We ran vdW-DF2 on CSe2 (Pa-3) (at 3 GPa) (remark: doubtful: it includes the strain energy of another functional's geometry) and found that its H − H(P42/mnm) is -6.51 meV atom⁻¹.

When Ca2Ni4SnAs3 (P-4m2) is calculated with DFT-r2SCAN, the elastic modulus c11 is 154 GPa, the elastic modulus c12 is 63.7 GPa, the elastic modulus c13 is 87.7 GPa, the elastic modulus c33 is 158 GPa, the elastic modulus c44 is 42.4 GPa and the elastic modulus c66 is 39.0 GPa.

When TaOBr2Cl (C2/m) (at 600 K) is calculated with r²SCAN+rVV10, the LTC along the b-axis is 3.7 W/m·K.

When AgCuAl4 (P4/mmm) (on the lattice of AgCuGa4) is calculated with r²SCAN+D3(BJ), the mean density of states in a window of roughly ±0.2 eV centred on E_F is 0.229 states/eV per atom.

We ran Boltzmann equation in r²SCAN+rVV10 on MnPo (F-43m) (temperature: 300) (remark: without scattering by spins) and found that its mean phonon thermal conductivity κ_ph at 300 K calculated using r2SCAN with van der Waals corrections is 4.23 W/m·K, its smallest principal value of the lattice thermal conductivity tensor at 300 K from the Boltzmann transport equation with r²SCAN is 4.23 W/m·K and its lattice thermal conductivity anisotropy ratio κ_max/κ_min at 300 K (BTE, r2SCAN) is 1.00.

When Mn3Ni9Ga4 (Pm-3m) is calculated with DFT-r2SCAN, the site-projected magnetic moment of Mn is 3.67 Bohr magnetons.

When Ca3PN(100) covered by TiC(100), fit 2 is calculated with r²SCAN+rVV10, the d_min (film–substrate) is 1.85 Å and the interface dipole is 1.93 eV.

When Sr2ZnTaO6 (P21/c) is calculated with DFT-r2SCAN, the average volume of strontium atoms by Bader partitioning is 15.8 Å³, the average volume of zinc atoms by Bader partitioning is 7.9 Å³, the average volume of tantalum atoms by Bader partitioning is 8.8 Å³ and the average volume of oxygen atoms by Bader partitioning is 12.9 Å³.

We ran DFT-r2SCAN on Cd2BeO3 (Cmc21) and found that its highest polar LO phonon frequency is 823 cm-1.

We ran DFT-r2SCAN on ZnIn2Se3S (P1) and found that its powder SHG coefficient is 28.3 pm/V, its maximum SHG coefficient d for parallel pump and harmonic polarizations is 42.2 pm/V and its nonlinear optical Miller delta δ_M is 0.165 pm/V.

When Sb_{Pt} in TiSnPt2Se8 (P-1) (1 in 4) is calculated with DFT (LDA) (remark: doubtful: it includes the strain energy of another functional's geometry), the substitution energy E_sub is 0.65 eV.

We ran DFT-r2SCAN on the 119Sn Mössbauer spectrum of Ba4AgSn (C2/c) and found that its isomeric shift of Sn referred to CaSnO3 or SnO2 is 1.97 mm/s.

We ran DFT-r2SCAN on Ti3Ni2Ga4 (C2/m) and found that its elastic modulus c44 is 76.6 GPa, its elastic modulus c55 is 80.4 GPa, its elastic modulus c66 is 82.2 GPa, its elastic modulus c15 is -18.8 GPa, its elastic modulus c25 is -15.7 GPa and its elastic modulus c35 is -17.7 GPa.

When Sr3As2O6 (R-3m) is calculated with DFT-r2SCAN, the V/N is 15.9 Å^3/atom.

When a (011) slab of pentahydroborite (CaB2O(OH)6·2H2O) (terminated by H over H, from the bulk band edges) is calculated with r²SCAN+rVV10, the surface ionisation energy is 6.48 eV.

We ran r²SCAN+rVV10 on C7H7BrN2O (P21) and found that its H–N nearest-neighbor distance is 1.01 Å, its C–H nearest-neighbor distance is 1.08 Å, its C–O nearest-neighbor distance is 1.25 Å, its d_NN(C–C) is 1.39 Å and its C–Br nearest-neighbor distance is 1.90 Å.

We ran r²SCAN+rVV10 on the 121Sb Mössbauer spectrum of Ca2Sb3 (Pnna) and found that its average isomer shift relative to InSb is -0.96 mm/s.

We ran DFT-r2SCAN on ScZrFeNi (F-43m) and found that its partial DOS of Sc 3d states at E_F per eV and Sc atom is 0.28, its partial DOS of Zr 4d states at E_F per eV and Zr atom is 0.59, its partial DOS of Fe 3d states at E_F per eV and Fe atom is 0.33 and its partial DOS of Ni 3d states at E_F per eV and Ni atom is 0.23.

We ran DFT-HSE06 on F_{S} in Ca2SiS4 (Pnma) (site 8d at 0.17 0.54 0.27) and found that its transition level (-1/+1) above E_v is 2.94 eV and its transition level (-1/+1) below E_c is 1.31 eV.

We ran DFT-PBEsol on L10 VPt (+4.5% biaxial strain in the (100) plane) and found that its softest optical mode frequency at q = 0 (negative if unstable) is 129.0 cm-1.

When EuSnF7 (P21) is calculated with DFT-r2SCAN, the hole effective mass along [010] is 34 mₑ.

When NiMn3O8 (R-3m) is calculated with r²SCAN+U+rVV10, the incompressibility is 80 GPa.

When Al3Sc(111) on a scheelite-structured LiYF4(112) substrate is calculated with r²SCAN+rVV10 (remark: this method failed a lab check: a work of adhesion's change between two substrates), the work of interfacial separation per unit area is 0.55 J m⁻², the W_adh (upper limit 2 × metal surface energy) is 0.55 J m⁻² and the contact angle (CA) is 129 deg.

When MoNiRu (Cmcm) is calculated with DFT-r2SCAN, the elastic modulus c44 is 113 GPa, the elastic modulus c55 is 116 GPa and the elastic modulus c66 is 94.2 GPa.

When RbMgRhCl6 (P312) is calculated with DFT-PBEsol (remark: without LO-TO splitting), the highest optical phonon frequency at Γ is 340 cm-1.

When neutral Sb_{Ni} in half-Heusler TmNiSb (24-atom cell) is calculated with DFT-PBEsol, the mean radial displacement of the defect's first coordination shell (positive outward) is 0.231 Å and the maximum atomic displacement in the host lattice is 0.297 Å.

We ran DFT-r2SCAN on Y3AmS6 (P21/m) and found that its V/N is 23.6 Å^3/atom.

We ran DFT-r2SCAN on MgHfN2 (I41/amd) (at 300 K) and found that its a-axis phonon thermal conductivity κ_ph is 16 W/m·K, its LTC along the b-axis is 16 W/m·K and its lattice thermal conductivity κ_l in the c direction is 14 W/m·K.

We ran DFT-r2SCAN on MgPtCuAl (F-43m) (remark: metallic, and in good metals electrons carry most of the heat) and found that its κ_e (Wiedemann–Franz, 300 K) is 110 W/m·K, its ratio of bulk modulus to shear modulus is 2.78, its longitudinal wave velocity is 4.77 km/s, its transverse sound velocity is 2.35 km/s, its average sound velocity is 2.64 km/s, its Debye temperature (Θ_D) is 323 K and its minimum lattice thermal conductivity is 0.89 W/m·K.

We ran DFT-r2SCAN on Ti9ZnAl2 (P4/mmm) and found that its elastic modulus c11 is 161 GPa, its elastic modulus c12 is 76.3 GPa, its elastic modulus c13 is 84.1 GPa, its elastic modulus c33 is 169 GPa, its elastic modulus c44 is 87.6 GPa and its elastic modulus c66 is 87.5 GPa.

We ran r²SCAN+rVV10 on PtSnS4 (P2/m) and found that its platinum phonon band centre is 152 cm-1, its tin phonon band centre is 146 cm-1 and its sulfur phonon band centre is 279 cm-1.

We ran DFT-r2SCAN on Ba6SrIn2 (C2/m) and found that its volume dependence of the magnetic moment, ∂ln m/∂ln V is 0.31 and its bulk modulus of elasticity is 12.0 GPa.